{"compound": "tetragonal intermetallic Sc2HfIn", "space_group": "P4/mmm, No. 123", "method": "HISS", "unit cell volume [Å³]": 91.99, "number of formula units Z": 1, "volume per atom [Å³]": 23.00}
{"compound": "Mo7Al", "space_group": "Fm-3m", "method": "EAM (force field)", "conventional cell volume (32 atoms) [Å³]": 556.8, "volume per atom [Å³]": 17.40}